DFT results

Formula, Symmetry, Case, Method, Mean IS (vs. metallic Ir) [mm/s]
triclinic IrTe2, P-1, 193Ir Mössbauer spectrum, r2SCAN+rVV10, -0.39
Sc2Ir5B4, Fmmm, 193Ir Mössbauer spectrum, r2SCAN, 0.29
Ir3Zn8, C2/m, 193Ir Mössbauer parameters, r2SCAN, -0.99
V3Ir7, C2/m, 193Ir Mössbauer parameters, r2SCAN, 0.77
TiIrSn, Cm, 193Ir Mössbauer spectrum, r2SCAN, 0.74